InS (Pnnm); HSE06; unit cell volume 204.3 Å³; number of formula units Z 4
TaNb5S4O4 (Pm); SevenNet-l3i5 (machine-learned potential); unit cell volume 245.8 Å³; number of formula units Z 1
ZnAg2SiTeSe3 (Cm); r²SCAN; unit cell volume (16 atoms) 407.7 Å³; volume per atom 25.48 Å³
PdSe2 (Pa-3); optB86b-vdW; unit cell volume (12 atoms) 241.0 Å³; volume per atom 20.08 Å³